GdLuOsPt in F-43m by r2SCAN -> volume of the conventional unit cell 317.8 Å³, number of atoms in the cell 16